DFT results

At the r2SCAN+D3(BJ) level, C16H6F4N2O2 (P21/c) (at 2 GPa) shows a change in volume of -8.749 %.
According to PBEsol, Na3Te4V (R3m, no. 160) (under 4.5 GPa) has a change in volume of -14.04 %.
According to r2SCAN, AlB2N3 (I-4m2, no. 119) (under 1.5 GPa) has a change in volume of -0.476 %.
According to r2SCAN, Ge2NiPdPt2 (P3m1, no. 156) (under 3 GPa) has a change in volume of -1.800 %.
At the r2SCAN level, Al2As5In6Sb3 (R3m, no. 160) (under 1 GPa) shows a change in volume of -1.750 %.
At the r2SCAN+D3(BJ) level, Se2TaTe2Zr (P-3m1, no. 164) (under 2 GPa) shows a change in volume of -5.006 %.
At the r2SCAN+rVV10 level, S6Se4Sn3Ta2 (P3m1, no. 156) (under 1 GPa) shows a change in volume of -2.830 %.